DFT results

crystal; space group; functional; shortest La–Sb bond length [Å]; shortest La–Sn bond length [Å]
SnLa3Sb; Cmmm, No. 65; r2SCAN+rVV10; 3.27; 3.27